DFT results

Formula, Symmetry, System, Method, Remark, Result
YAsTe, Pnma, positive charge carriers (holes), HSE06 + SOC, -, Seebeck coefficient at 600 K (doping 1e+18 per cm³) -24 μV/K; Seebeck coefficient at 600 K (doping 1e+19 per cm³) -24 μV/K; Seebeck coefficient at 600 K (doping 1e+20 per cm³) -19 μV/K; Seebeck coefficient at 600 K (doping 1e+21 per cm³) 14 μV/K
Ba4BiPO, I4mm, positive charge carriers (holes), r²SCAN + SOC, "The undoped crystal's own electrons and holes change the coefficient by 10 μV/K or more up to 10¹⁸ per cm³ at 600 K and up to 10¹⁹ at 900 K, and the second set's often at heavier doping and lower temperature too. Those values hang on the gap, and on giving electrons and holes the same relaxation time. r2SCAN usually makes a gap too narrow. HSE06 gives these bands a gap of 0.69 eV", Seebeck coefficient at 600 K (doping 1e+18 per cm³) 446 μV/K; Seebeck coefficient at 600 K (doping 1e+19 per cm³) 280 μV/K; Seebeck coefficient at 600 K (doping 1e+20 per cm³) 119 μV/K; Seebeck coefficient at 600 K (doping 1e+21 per cm³) 43 μV/K
Cu2SiSe3, Cc, positive charge carriers (holes), HSE06 + SOC, -, Seebeck coefficient at 600 K (doping 1e+18 per cm³) 624 μV/K; Seebeck coefficient at 600 K (doping 1e+19 per cm³) 428 μV/K; Seebeck coefficient at 600 K (doping 1e+20 per cm³) 245 μV/K; Seebeck coefficient at 600 K (doping 1e+21 per cm³) 103 μV/K
CuPt-ordered Ga2AsP, -, positive charge carriers (holes), r²SCAN + SOC, -, Seebeck coefficient at 600 K (doping 1e+18 per cm³) 544 μV/K; Seebeck coefficient at 600 K (doping 1e+19 per cm³) 352 μV/K; Seebeck coefficient at 600 K (doping 1e+20 per cm³) 187 μV/K; Seebeck coefficient at 600 K (doping 1e+21 per cm³) 76 μV/K
BaCa4Se5, C2/m, electron carriers, r²SCAN + SOC, -, Seebeck coefficient at 600 K (doping 1e+18 per cm³) -587 μV/K; Seebeck coefficient at 600 K (doping 1e+19 per cm³) -390 μV/K; Seebeck coefficient at 600 K (doping 1e+20 per cm³) -201 μV/K; Seebeck coefficient at 600 K (doping 1e+21 per cm³) -58 μV/K
Na2AuAs, Cmcm, electrons, HSE06 + SOC, -, Seebeck coefficient at 600 K (doping 1e+18 per cm³) -481 μV/K; Seebeck coefficient at 600 K (doping 1e+19 per cm³) -290 μV/K; Seebeck coefficient at 600 K (doping 1e+20 per cm³) -122 μV/K
Ca2NCl, R-3m, electron carriers, r²SCAN + SOC, -, Seebeck coefficient at 600 K (doping 1e+18 per cm³) -629 μV/K; Seebeck coefficient at 600 K (doping 1e+19 per cm³) -431 μV/K; Seebeck coefficient at 600 K (doping 1e+20 per cm³) -238 μV/K; Seebeck coefficient at 600 K (doping 1e+21 per cm³) -83 μV/K
YBiSe3, P21/m, positive charge carriers (holes), HSE06 + SOC, -, Seebeck coefficient at 600 K (doping 1e+18 per cm³) 545 μV/K; Seebeck coefficient at 600 K (doping 1e+19 per cm³) 348 μV/K; Seebeck coefficient at 600 K (doping 1e+20 per cm³) 162 μV/K; Seebeck coefficient at 600 K (doping 1e+21 per cm³) 63 μV/K
BaPtSi, P213, positive charge carriers (holes), HSE06 + SOC, -, Seebeck coefficient at 600 K (doping 1e+18 per cm³) 13 μV/K; Seebeck coefficient at 600 K (doping 1e+19 per cm³) 13 μV/K; Seebeck coefficient at 600 K (doping 1e+20 per cm³) 13 μV/K; Seebeck coefficient at 600 K (doping 1e+21 per cm³) 13 μV/K
BaSrHfSnO6, F-43m, electrons, r²SCAN + SOC, -, Seebeck coefficient at 600 K (doping 1e+18 per cm³) -458 μV/K; Seebeck coefficient at 600 K (doping 1e+19 per cm³) -265 μV/K; Seebeck coefficient at 600 K (doping 1e+20 per cm³) -110 μV/K
Ba4SnF10, I4/m, electrons, r²SCAN + SOC, -, Seebeck coefficient at 600 K (doping 1e+18 per cm³) -709 μV/K; Seebeck coefficient at 600 K (doping 1e+19 per cm³) -511 μV/K; Seebeck coefficient at 600 K (doping 1e+20 per cm³) -314 μV/K; Seebeck coefficient at 600 K (doping 1e+21 per cm³) -124 μV/K
NaPb2IO6, P21/c, positive charge carriers (holes), r²SCAN + SOC, -, Seebeck coefficient at 600 K (doping 1e+18 per cm³) 769 μV/K; Seebeck coefficient at 600 K (doping 1e+19 per cm³) 570 μV/K; Seebeck coefficient at 600 K (doping 1e+20 per cm³) 372 μV/K; Seebeck coefficient at 600 K (doping 1e+21 per cm³) 177 μV/K
MgAl2S4, R-3m, positive charge carriers (holes), HSE06 + SOC, -, Seebeck coefficient at 600 K (doping 1e+18 per cm³) 720 μV/K; Seebeck coefficient at 600 K (doping 1e+19 per cm³) 522 μV/K; Seebeck coefficient at 600 K (doping 1e+20 per cm³) 325 μV/K; Seebeck coefficient at 600 K (doping 1e+21 per cm³) 131 μV/K
BiP5, P21/m, positive charge carriers (holes), r²SCAN + SOC, "The undoped crystal's own electrons and holes change the coefficient by 10 μV/K or more up to 10²⁰ per cm³ at 300 K, up to 10²⁰ at 600 K and up to 10²⁰ at 900 K, and the second set's often at heavier doping and lower temperature too. Those values, of which some even have their sign reversed, hang on the overlap, and on giving electrons and holes the same relaxation time. r2SCAN can close a real gap. HSE06 gives these bands no gap", Seebeck coefficient at 600 K (doping 1e+18 per cm³) -8 μV/K; Seebeck coefficient at 600 K (doping 1e+19 per cm³) -7 μV/K; Seebeck coefficient at 600 K (doping 1e+20 per cm³) 11 μV/K; Seebeck coefficient at 600 K (doping 1e+21 per cm³) 38 μV/K
ScNbO4, Pnc2, positive charge carriers (holes), HSE06 + SOC, "The holes are so heavy that they may hop rather than move in bands, which the calculation assumes", Seebeck coefficient at 600 K (doping 1e+18 per cm³) 842 μV/K; Seebeck coefficient at 600 K (doping 1e+19 per cm³) 643 μV/K; Seebeck coefficient at 600 K (doping 1e+20 per cm³) 445 μV/K; Seebeck coefficient at 600 K (doping 1e+21 per cm³) 249 μV/K
beta-NaCaAlF6, -, positive charge carriers (holes), r²SCAN + SOC, "The holes are so heavy that they may hop rather than move in bands, which the calculation assumes", Seebeck coefficient at 600 K (doping 1e+18 per cm³) 897 μV/K; Seebeck coefficient at 600 K (doping 1e+19 per cm³) 699 μV/K; Seebeck coefficient at 600 K (doping 1e+20 per cm³) 501 μV/K; Seebeck coefficient at 600 K (doping 1e+21 per cm³) 303 μV/K
rhombohedral AgBiSe2, R-3m, positive charge carriers (holes), HSE06 + SOC, -, Seebeck coefficient at 600 K (doping 1e+18 per cm³) 300 μV/K; Seebeck coefficient at 600 K (doping 1e+19 per cm³) 459 μV/K; Seebeck coefficient at 600 K (doping 1e+20 per cm³) 281 μV/K; Seebeck coefficient at 600 K (doping 1e+21 per cm³) 114 μV/K
BaAl2Te4, P4/nbm, electron carriers, HSE06 + SOC, -, Seebeck coefficient at 600 K (doping 1e+18 per cm³) -440 μV/K; Seebeck coefficient at 600 K (doping 1e+19 per cm³) -250 μV/K; Seebeck coefficient at 600 K (doping 1e+20 per cm³) -109 μV/K
Cu2Nb8O21, C2/m, electron carriers, HSE06 + SOC, -, Seebeck coefficient at 600 K (doping 1e+18 per cm³) -715 μV/K; Seebeck coefficient at 600 K (doping 1e+19 per cm³) -516 μV/K; Seebeck coefficient at 600 K (doping 1e+20 per cm³) -318 μV/K; Seebeck coefficient at 600 K (doping 1e+21 per cm³) -120 μV/K
GeRuS, Pmn21, positive charge carriers (holes), r²SCAN + SOC, "The undoped crystal's own electrons and holes change the coefficient by 10 μV/K or more up to 10¹⁸ per cm³ at 600 K and up to 10¹⁹ at 900 K, and the second set's often at heavier doping and lower temperature too. Those values, of which some even have their sign reversed, hang on the gap, and on giving electrons and holes the same relaxation time. r2SCAN usually makes a gap too narrow. HSE06 gives these bands a gap of 1.34 eV", Seebeck coefficient at 600 K (doping 1e+18 per cm³) 591 μV/K; Seebeck coefficient at 600 K (doping 1e+19 per cm³) 473 μV/K; Seebeck coefficient at 600 K (doping 1e+20 per cm³) 282 μV/K; Seebeck coefficient at 600 K (doping 1e+21 per cm³) 117 μV/K
BaTeO4, P21/c, electron carriers, HSE06 + SOC, -, Seebeck coefficient at 600 K (doping 1e+18 per cm³) -512 μV/K; Seebeck coefficient at 600 K (doping 1e+19 per cm³) -316 μV/K; Seebeck coefficient at 600 K (doping 1e+20 per cm³) -138 μV/K; Seebeck coefficient at 600 K (doping 1e+21 per cm³) -35 μV/K
CaBi2O4, C2/m, electron carriers, r²SCAN + SOC, -, Seebeck coefficient at 600 K (doping 1e+18 per cm³) -520 μV/K; Seebeck coefficient at 600 K (doping 1e+19 per cm³) -324 μV/K; Seebeck coefficient at 600 K (doping 1e+20 per cm³) -144 μV/K
SrYO(BO3), Pnma, electrons, r²SCAN + SOC, -, Seebeck coefficient at 600 K (doping 1e+18 per cm³) -516 μV/K; Seebeck coefficient at 600 K (doping 1e+19 per cm³) -321 μV/K; Seebeck coefficient at 600 K (doping 1e+20 per cm³) -146 μV/K; Seebeck coefficient at 600 K (doping 1e+21 per cm³) -59 μV/K
BaInTaO5, C2/c, electrons, r²SCAN + SOC, -, Seebeck coefficient at 600 K (doping 1e+18 per cm³) -493 μV/K; Seebeck coefficient at 600 K (doping 1e+19 per cm³) -298 μV/K; Seebeck coefficient at 600 K (doping 1e+20 per cm³) -125 μV/K